DFT results

r2SCAN gives PdBaP$_{2}$ (Cmcm) a conventional cell volume of 382.7 Å³ and a number of atoms in the cell of 16.

PBEsol predicts that V$_{2}$NaO$_{5}$ (P2$_{1}$/m) has a conventional cell volume (Z = 2) of 249.3 Å³ and a volume per atom of 15.58 Å³.

HSE06 predicts that CuLaCa (Cmcm) has a conventional cell volume (Z = 4) of 379.3 Å³.

r2SCAN+rVV10 predicts that In$_{4}$Mg$_{4}$Nd$_{3}$ (Immm) has a conventional cell volume (Z = 2) of 568.9 Å³ and a volume per atom of 25.86 Å³.

r2SCAN+rVV10 predicts that Zn$_{2}$CdMgS$_{4}$ (I-42m) has a conventional cell volume of 343.0 Å³, a number of formula units Z of 2 and a volume per atom of 21.44 Å³.

PBE gives TaBaO$_{2}$N (P3$_{1}$21) a conventional cell volume (Z = 3) of 212.8 Å³ and a volume per atom of 14.19 Å³.

MACE-MPA-0+D3(BJ) (machine-learned potential) gives Si2Se2SO (C2) a conventional cell volume of 261.3 Å³ and a number of atoms in the cell of 12.

PBEsol gives Ga$_{3}$Cu$_{2}$Ta (P4/mmm) a conventional cell volume (Z = 1) of 85.42 Å³ and a volume per atom of 14.24 Å³.

SevenNet-0 (machine-learned potential) predicts that ZnGeAs$_{2}$ (P-4m2) has a conventional cell volume of 94.22 Å³, a number of atoms in the cell of 4 and a volume per atom of 23.55 Å³.

rigid-ion Morse (force field) predicts that Zr$_{3}$Zn$_{2}$O$_{8}$ (C2/m) has a conventional cell volume of 336.9 Å³ and a number of formula units Z of 2.

PBEsol+D3(BJ) predicts that Ag2Se (Pn-3m) has a conventional cell volume of 168.6 Å³ and a number of formula units Z of 2.

r2SCAN predicts that HgRuCsAs (P4/nmm) has a conventional cell volume (Z = 2) of 229.9 Å³.

PBEsol gives AlB2-type NbB2 (P6/mmm) a conventional cell volume (3 atoms) of 27.30 Å³.

PBE predicts that Li2CuGe (F-43m) has a conventional cell volume of 215.2 Å³ and a number of atoms in the cell of 16.

BEEF-vdW predicts that PdCoV$_{6}$ (Pm-3) has a conventional cell volume of 106.5 Å³ and a number of atoms in the cell of 8.

r2SCAN gives Ca3LaPt2Si2 (Pm) a conventional cell volume of 198.1 Å³ and a number of formula units Z of 1.